Calculated properties

Rb2KPuCl6 in P21/c by r2SCAN+U -> cell volume (20 atoms) 679.0 Å³
SnGeSi2O8 in Immm by rigid-ion Morse (force field) -> conventional cell volume 227.5 Å³, number of formula units Z 2